Simulation summary

crystal & symmetry & system & method & calculated band gap Eg [eV] \\
\hline
C4HAs5 & P21/c & - & HISS & 1.24 \\
BaCdOS & P63mc & - & r2SCAN+D3(BJ)-ATM & 2.43 \\
CrP4 & C2/m & - & HSE & 0.00 \\
LuTlS2 & R-3m & on the lattice of LaTlS2 & HSE03 & 1.96 \\
Ni2O3 & Ia-3 & - & r2SCAN+U & 0.00 \\
NbRuCu & P63/mmc & on the lattice of NbRuIr & HISS+SOC & 0.00 \\
Be2MnCl6 & C2/c & - & HSE & 5.97 \\
Tl2Mg(SeO4)2·6H2O & P21/c & - & HSE & 5.47 \\
CaYCuTeSe2 & Cmcm & - & HSE & 1.47 \\
Cs2RbTaTe4 & I-42m & - & HSE & 2.11 \\
Zr5Zn & P-62m & - & v2-sregTM & 0.00 \\
InSbTe3 & Pnma & - & HSE & 0.90 \\
Co2PtSe4 & Fd-3m & - & HSE & 0.00 \\
Mg2Pd4Ga3 & C2/m & - & r²SCAN & 0.00 \\
MgZr2Zn6 & P6/mmm & - & r²SCAN & 0.00 \\
Na2HfGeO5 & P21/c & - & DD-RSH-CAM with spin-orbit coupling & 6.98 \\